formula  space group  method  result
ZnAl  Cm, No. 8  PBE  unit-cell volume 191.1 Å³; number of atoms in the cell 12; volume per atom 15.92 Å³
WMoSe2Te2  P3m1  rVV10  unit-cell volume 286.6 Å³; number of formula units Z 2